Simulation summary

r2SCAN gives YAg2Sb2 (No. 63) a wavelength (dip in reflectance) of 610 nm and a reflectance (dip in reflectance) of 46 %.
r2SCAN+rVV10 predicts that InMo2N3 (P-6m2) has an energy of formation of -0.52 eV/atom.
r2SCAN predicts that Li2Mg3PuO6 (No. 12) has an electron mass (at 14° from the normal to the ab plane) of 6.6 m_e, an electron mass (at 14° from a) of 23 m_e and an electron mass (along b) of 25 m_e.
r2SCAN gives Ca3RhN3 (No. 176) an interband ε2 (3 eV) of 7.8 and an interband ε2 (5 eV) of 3.8.